Calculated properties

1. Mg₆Nb₂Pb₃Ti [C2/m]: SevenNet-0 (machine-learned potential) cell volume (Z = 2) 512.0 Å³
2. InSiS [P-3m1]: r²SCAN+rVV10 cell volume 1894 Å³, number of formula units Z 26
3. FeNi₆Zn₂ [P6̄2m]: DFT-r2SCAN cell volume 100.9 Å³, number of formula units Z 1
4. HfO₈TiV₂ [C222]: MACE-MPA-0 (machine-learned potential) cell volume 294.2 Å³, number of formula units Z 2
5. NaCl-type sodium bromide: DFT-PBEsol cell volume 208.6 Å³, number of atoms in the cell 8
6. cadmium iodide [R3̄m]: rVV10 cell volume (hexagonal axes, Z = 3) 330.9 Å³
7. BaZnH2O2At2 [Cm]: DFT-r2SCAN cell volume 385.6 Å³, number of atoms in the cell 16
8. HfN₂Th [R3̄m]: DFT-PBEsol cell volume (hexagonal axes) 164.6 Å³, number of formula units Z 3, volume per atom 13.72 Å³
9. AuCa [Cmcm]: DFT-PBEsol cell volume (Z = 4) 218.3 Å³
10. LaLuCu2O4 [P-3m1]: DFT-r2SCAN cell volume 131.0 Å³, number of atoms in the cell 8
11. Al₃Hf₃Ni₂Pd [P6̄2m]: DFT-PBEsol cell volume 143.1 Å³, number of formula units Z 1
12. chalcopyrite N₂NaP [I4̄2d]: DFT-PBE cell volume (16 atoms) 178.5 Å³
13. Zn2SiS4 [I-4]: r²SCAN+rVV10 cell volume (14 atoms) 275.4 Å³, volume per atom 19.67 Å³
14. SeTeZn₂ [P4̄m2]: PBE+D4 cell volume 101.6 Å³, number of formula units Z 1
15. Pt₄Ti [I4/m]: optPBE-vdW cell volume (Z = 2) 157.4 Å³
16. Fe₄Ir [I4/m]: SevenNet-0 (machine-learned potential) cell volume (10 atoms) 119.1 Å³, volume per atom 11.91 Å³
17. Cr₇Mn [I4/mmm]: r²SCAN+rVV10 (remark: doubtful) cell volume 206.4 Å³, number of formula units Z 2
18. As₄Te₃ [R3̄m]: DFT-HSE06 cell volume (hexagonal axes, Z = 3) 546.4 Å³
19. HfSe₄Sr₂ [Pbam]: r²SCAN+rVV10 cell volume 390.5 Å³, number of atoms in the cell 14
20. CsCu2Cl3 [Cmcm]: DFT-PBEsol cell volume 612.4 Å³, number of atoms in the cell 24, volume per atom 25.52 Å³
21. Cd₃S₂Se₄Zn₃ [Pm]: DFT-PBEsol cell volume 288.6 Å³, number of atoms in the cell 12
22. GaMnPt₂ [Fm3̄m]: PET-OMat-S (machine-learned potential) cell volume 240.5 Å³, number of atoms in the cell 16, volume per atom 15.03 Å³
23. AuGa₃Sc₂ [P3m1]: vdW-DF2 cell volume (Z = 1) 121.8 Å³
24. Bi₂PbTl₅ [Pbam]: r²SCAN+rVV10 cell volume (16 atoms) 486.1 Å³